Simulation summary

At the r²SCAN with HSE06 band edges level, Mn on Sr's site in Sr2O(CN2) (R-3m) shows a trap level E_t − E_v (2-/3-) of 4.77 eV and a trap depth E_c − E_t (2-/3-) of 0.14 eV. According to r²SCAN+rVV10 with HSE06 band edges, a lanthanum vacancy (VLa) in LaPdBi (F-43m) (optimal growth conditions for forming the defect) has a formation energy in the 0 charge state with the Fermi level at the valence band maximum of 2.72 eV, a formation energy in the -1 charge state with the Fermi level at the valence band maximum of 2.73 eV, a formation energy in the -2 charge state with the Fermi level at the valence band maximum of 2.77 eV and a formation energy in the -3 charge state with the Fermi level at the valence band maximum of 2.85 eV. According to r2SCAN, LaCrS3 (Pnma) has a phonon cutoff frequency of 376 cm^-1, a highest Γ-point LO phonon wavenumber of 374 cm^-1, a phonon band center of 213 cm^-1, a Debye temperature from the mean phonon frequency of 409 K, a maximum phonon gap of 0 cm^-1 and a phonon zero-point energy E_ZP of 39.7 meV per atom. According to r2SCAN, YScAsSe (R3m) has a modulus of rigidity of 52.4 GPa, a Young's modulus of 130 GPa, a Poisson's ratio of 0.24, a D_calc of 5.27 g/cm3, a bulk modulus of elasticity of 82.0 GPa and a universal anisotropic index of 0.09. According to r2SCAN, Ti3InO (Cmcm) has an incompressibility of 141 GPa. At the r2SCAN level, Cu6Zn (R-3) shows an unscreened plasma frequency of 8.62 eV, an rms electron group velocity at E_F of 10.7 ×10⁵ m/s, a ρλ of 7.27 ×10⁻¹⁶ Ω m², a plasma frequency along the direction where it is lowest of 8.60 eV, a maximum plasma energy ħω_p of 8.63 eV and a ρλ product along the best axis of 6.92 ×10⁻¹⁶ Ω m². At the r²SCAN+U+rVV10 level, CuCoBr4 (I-4) shows an average partial charge on copper by Bader partitioning of 0.81 e, an average partial charge on cobalt by Bader partitioning of 1.09 e and an average partial charge on bromine by Bader partitioning of -0.47 e. According to HSE06, an arsenic-on-sodium antisite (AsNa) in Na3AsS3 (P213) (Wyckoff site 4a, x = 0.31, y = 0.31, z = 0.31) (remark: further charges may be stable) has a trap level E_t − E_v (2+/0) of 1.50 eV and a trap depth E_c − E_t (2+/0) of 1.93 eV. At the PBEsol level, Tl3AsSe3 (R3m) (pressurized to 1 GPa) (remark: without LO-TO splitting) shows a highest-frequency Γ mode without LO–TO splitting of 234 cm^-1. At the isotropic Eliashberg theory in r²SCAN level, LaTc2Ge2 (C2/m) shows an isotropic Eliashberg T_c (r2SCAN) of 0.7 K. According to vdW-DF-cx, MoV2C2 (R-3m) has a DOS near E_F (about ±0.2 eV) of 0.759 states/eV per atom. At the r2SCAN level, SrB2S4 (Cccm) shows a density of states effective mass for electrons of 0.62 m_e, an effective density of states at the conduction band edge at room temperature of 1.2e+19 cm^-3, a CB1–CB2 separation of 0.87 eV, an effective mass of holes of 0.78 m_e, an effective hole mass for density of states calculations of 2.9 m_e and a hole effective density of states (Nv) at room temperature of 1.3e+20 cm^-3. At the r²SCAN0 level, Mg15MnSi8O32 (R-3m) shows a D_calc of 3.70 g/cm3 and an energy above the convex hull of competing phases of 58 meV per atom. At the r2SCAN level, brannerite-type MgV2O6 (010) (MgV2O6-terminated, with MgV2O6 beneath) shows a calculated surface gap of 3.00 eV. At the r2SCAN level, YCrNpO6 (P-31c) shows a calculated band gap E_g of 1.40 eV. At the r²SCAN+rVV10 level, Cs2NpCl4F2 (C2/m) shows a site-projected magnetic moment of Np of 2.51 μB.